Calculated properties

- Fe2Pd9Au (space group P4/mmm, no. 123): r²SCAN NN Fe–Pd separation 2.66 Å, Pd–Pd nearest-neighbor distance 2.71 Å, NN Pd–Au separation 2.76 Å
- ScTi2Sn (space group Cmcm, no. 63): r2SCAN+rVV10 crystal density 5.48 g/cc, energy above the convex hull of competing phases 77 meV/atom, energy of cohesion 4.76 eV per atom, electronic DOS g(E_F) 0.68 per eV per atom
- BaZn2Si2O7 (space group Cmcm, no. 63), barium vacancy: HSE (0/-) thermodynamic transition level above the valence band edge 1.00 eV, (0/-) thermodynamic transition level below the conduction band edge 4.26 eV, (-/2-) thermodynamic transition level above the valence band edge 1.13 eV, (-/2-) thermodynamic transition level below the conduction band edge 4.14 eV
- L21 GdCu2In: Meep, on r2SCAN extinction ratio of the wire-grid polariser at a wavelength of 365 nm 28.3 dB, wire-grid transmittance T at λ = 365 nm 65 %